Compound  Method  Longitudinal speed of sound [km/s]  Transverse speed of sound [km/s]  Debye temperature [K]  expt.
α-beryllia  DFT-r2SCAN  12.1  7.39  1276  longitudinal speed of sound = 12.391 km/s (wurtzite, 298 K, Hill average of single-crystal elastic constants, ultrasonic pulse), transverse speed of sound = 7.11 km/s (isotropic average), Debye temperature = 1200 K (approximate)